Simulation summary

Y2Cr2O7 (space group C2/m, No. 12) by r2SCAN+U → unit-cell volume 312.4 Å³, number of atoms in the cell 22
BeCu2SnTe4 (space group I-4, No. 82) by PBEsol+D3(BJ) → unit cell volume 405.9 Å³, number of formula units Z 2, volume per atom 25.37 Å³
GdRhGa (space group P-62m) by PET-OMat-S (machine-learned potential) → unit cell volume (Z = 3) 176.8 Å³
SmSnO (space group P4/nmm, No. 129) by PBEsol → volume of the conventional unit cell 126.7 Å³, number of atoms in the cell 6
OsBr6F2 (space group P2_1/c, No. 14) by r2SCAN+rVV10 → unit-cell volume (18 atoms) 478.8 Å³
C18H10Br2N2O4 (space group P2_1/c, No. 14) by HSE06+D3(BJ) → volume of the unit cell 832.9 Å³, number of formula units Z 2
Heusler ScCu2Al by LDA → unit-cell volume (Z = 4) 222.5 Å³
In3B5N5As3 (space group P3m1, No. 156) by rev-vdW-DF2 → unit-cell volume (Z = 1) 207.3 Å³